| formula | space group | method | remark | result |
|---|---|---|---|---|
| Bi$_{2}$GaSnTe$_{6}$ | #156 | r²SCAN+rVV10 | - | total spin moment per formula unit 0.00 μB |
| β-tricadmium tellurate | - | HSE06 hybrid DFT | - | magnetic moment per formula unit 0.00 μB |
| MgZrIrCo | #129 | TASK | another spin order may be lower | magnetic moment per formula unit 0.52 μB |
| V$_{5}$Sn$_{3}$Sb | #193 | GGA-PBEsol | the magnetic order is undecided | net moment per formula unit 2.58 μB |